Calculated properties

cesium gold sulfide CsAu₃S₂ [P3̄m1, trigonal] by HSEsol -> calculated minimum vertical gap between the valence and conduction bands 2.87 eV, ρ 7.39 g/cm^3, energy above the convex hull of competing phases -43 meV atom⁻¹
intermetallic KLi₂YBi₂ [P3̄m1, trigonal] by r2SCAN -> calculated minimum vertical gap between the valence and conduction bands 1.26 eV
LaCmO3 [P3m1] by HSE06 -> calculated minimum vertical gap between the valence and conduction bands 5.13 eV
strontium zinc zirconium nitride Sr₂Zn₂ZrN₄ [R3̄m, rhombohedral] by HSE06 -> calculated minimum vertical gap between the valence and conduction bands 2.43 eV